Simulation summary

r2SCAN shifted to the HSE06 gap + SOC run on bismuth tantalate in I41/a finished: energy at which direct absorption first reaches 1 per micrometre = 4.20 eV, calculated absorption edge offset above Eg = 0.18 eV, energy at which direct absorption first reaches 10 per micrometre = 4.29 eV, α_dir(589 nm) = 0.00 per μm, theoretical maximum power conversion efficiency of a 0.5 μm thick solar cell from direct absorption = 0.0 %
DFT (r2SCAN) run on Fe-Ga-Al compound Fe3GaAl2 in Pmmm finished: density of states at the Fermi level = 0.22 per eV per atom